With r2SCAN meta-GGA, we obtain for Mn2O4V (C2/m) a unit cell volume of 154.8 Å³ and a number of formula units Z of 2. With r2SCAN+rVV10, we obtain for BeCaSi (I41md) a unit cell volume (12 atoms) of 223.6 Å³. With WC, we obtain for Ti4RuRh (P4/mmm) a unit cell volume (6 atoms) of 89.78 Å³. With DFT-LDA, we obtain for Cd2Zn2STe2Se (Pm) a conventional cell volume (8 atoms) of 212.2 Å³. With GGA-PBEsol, we obtain for FePV (P63/mmc) a volume of the conventional unit cell of 65.77 Å³ and a number of formula units Z of 2. With SCAN, we obtain for Pd (Im-3m) a volume of the conventional unit cell (2 atoms) of 29.97 Å³. Calculations on cubic perovskite CsMgCl3 (Pm-3m) with r2SCAN+rVV10 yield a unit cell volume of 128.2 Å³ and a number of atoms in the cell of 5. With GGA-PBEsol, we obtain for Ag2Au7 (P-31m) a unit cell volume (Z = 1) of 152.1 Å³. With r2SCAN meta-GGA, we obtain for CrNbSi6Ta4 (P2/m) a cell volume V (Z = 1) of 200.2 Å³ and a volume per atom of 16.68 Å³. Calculations on Al3Li3S2Se4 (Pna21) with r2SCANh yield a cell volume (Z = 4) of 1061 Å³. With HSE06 hybrid DFT, we obtain for Al2Ba3MoO9 (P-3m1) a unit-cell volume of 183.8 Å³ and a number of formula units Z of 1. With r2SCAN meta-GGA, we obtain for AgAuNa2O4 (P2/m) a volume of the conventional unit cell of 104.7 Å³, a number of atoms in the cell of 8 and a volume per atom of 13.09 Å³.